formula	space group	functional	result
KHBr2	#140	HSE06	conventional cell volume 462.1 Å³; number of formula units Z 4
Cu2MoO6	#2	r2SCAN	conventional cell volume 1027 Å³; number of atoms in the cell 72
PbSn2S2Te	#36	PBEsol	conventional cell volume (Z = 4) 696.6 Å³
AuCu2Mg	#119	r2SCAN+SOC	conventional cell volume 114.5 Å³; number of atoms in the cell 8
Sc2GaAlO6	#8	r2SCAN	conventional cell volume 219.3 Å³; number of atoms in the cell 20
C2H6Zn	#14	CHGNet 0.3.0+D3(BJ) (machine-learned potential)	conventional cell volume 319.6 Å³; number of atoms in the cell 36
LaAgSeTe	R-3m	PBEsol	conventional cell volume (hexagonal axes) 676.8 Å³; number of formula units Z 6
AuCuAl2Te4	I-42m	PET-OMAD-S+D3(BJ) (machine-learned potential)	conventional cell volume (Z = 2) 436.5 Å³